[PBEsol] CoNiIn12 in I4/mmm: unit cell volume (Z = 2) = 633.8 Å³
[r²SCAN+D3(BJ)] VMo11 in Immm: volume of the unit cell (Z = 2) = 365.5 Å³